Computed values

| Formula | Space group | Theory | Result |
|---|---|---|---|
| cubic disilver oxide | Pn-3m, cubic | MACE-MPA-0 (machine-learned potential) | cell volume 112.9 Å³; number of atoms in the cell 6 |
| AgCu3 | C2/m | r2SCAN meta-GGA | cell volume V (Z = 2) 104.2 Å³ |
| CoNi3Se4 | P-43m | MACE-MPA-0 (machine-learned potential) | volume of the unit cell (8 atoms) 150.4 Å³ |
| pyrochlore ytterbium dititanate | - | revTPSS | volume of the unit cell (Z = 8) 1015 Å³; volume per atom 11.53 Å³ |
| VH4O2I2 | C2/m, monoclinic | DFT (PBEsol) | unit cell volume 323.4 Å³; number of atoms in the cell 18; volume per atom 17.97 Å³ |
| SrCaAg2F8 (strontium calcium silver fluoride) | I422, tetragonal | DFT (PBEsol) | unit-cell volume 347.0 Å³; number of formula units Z 2 |
| TiWCu2 | P4mm | vdW-DF-cx | conventional cell volume 55.14 Å³; number of formula units Z 1; volume per atom 13.78 Å³ |
| GaBAs2 | R3m, rhombohedral | PET-OMat-S (machine-learned potential) | unit cell volume (hexagonal axes) 447.2 Å³; number of atoms in the cell 24 |